Calculated properties

Within r²SCAN, SnZrSb (Fddd, orthorhombic) is found to have a calculated band gap with spin-orbit coupling of 0.00 eV.

Pt4CoCa2Ge3 (P-4m2, tetragonal) was studied in r²SCAN, where its calculated band gap with spin-orbit coupling equals 0.00 eV.

InPt2Sc (P4/mmm, tetragonal) was studied in r²SCAN, where its calculated band gap with spin-orbit coupling equals 0.00 eV.

Bi2Sn2Au2Pt (C2/m, monoclinic) was studied in r²SCAN, where its calculated band gap with spin-orbit coupling equals 0.00 eV.